When WGeSiO₆ (#3) is calculated with LDA, the unit cell volume (9 atoms) is 135.5 Å³ and the volume per atom is 15.05 Å³.